## W2MoTe2Se4 (space group P-6m2)
r²SCAN+rVV10 results
valence-band separation Ev1 − Ev2: 0.49 eV

## GeP2S6 (space group #146)
r²SCAN+rVV10 results
valence-band separation Ev1 − Ev2: 0.03 eV

## C11H11BrO2 (space group #2)
r²SCAN+rVV10 results
valence-band separation Ev1 − Ev2: 0.23 eV

## LiZr2(AsO4)3 (space group R-3c)
DFT-r2SCAN results
valence-band separation Ev1 − Ev2: 0.00 eV